Calculated properties

With r²SCAN, we obtain for La2YRhAl3Si2 [Amm2] a volume of 21.2 Å³ per atom. Calculations on BaAg2Ga2 [I4/mmm] with HSE yield a volume of 23.9 Å³ per atom. With r2SCAN with spin–orbit coupling, we obtain for holes in Ca3(AsO4)2 [R-3m] a Seebeck coefficient at 900 K (doping 1e+18 per cm³) of 866 μV/K, a Seebeck coefficient at 900 K (doping 1e+19 per cm³) of 668 μV/K, a Seebeck coefficient at 900 K (doping 1e+20 per cm³) of 469 μV/K and a Seebeck coefficient at 900 K (doping 1e+21 per cm³) of 273 μV/K. With HSE, we obtain for Cd2HgO3 [R-3m] a computed least direct gap of 1.48 eV. With r²SCAN, we obtain for the (110) InAu2Sb surface [Pm] a surface energy of 0.43 J/m². Calculations on In2MgBa [Fm-3m] with SOGGA11 yield a formation energy of -0.26 eV per atom. Calculations on MgHg2CdTe4 [I-42m] with HSE06 with spin–orbit coupling yield a undoped conductivity over relaxation time (600 K) of 0.00082 ×10¹⁸ per Ω m s and a undoped conductivity over relaxation time (900 K) of 0.023 ×10¹⁸ per Ω m s. Calculations on BiYO4 [P2/c] with strained cells' levels (r2SCAN, without spin-orbit coupling) yield a holes' deformation potential of 1.5 eV. With r²SCAN, we obtain for V7Os [I4/mmm] a computed band gap of 0.00 eV. Calculations on YSeF [P4/nmm] with r²SCAN yield a bulk modulus of 99 GPa. Calculations on CoGaAlO4 [P4122] with r2SCAN+U yield a bulk over shear modulus of 2.26, a longitudinal sound speed of 7.87 km/s, a transverse sound speed of 4.15 km/s, a mean sound speed of 4.64 km/s, a Debye temperature of 642 K and a minimum lattice thermal conductivity of 1.9 W/(m K). Calculations on C12H12N2O3 [P-1] with r2SCAN+rVV10 yield a computed band gap of 1.80 eV.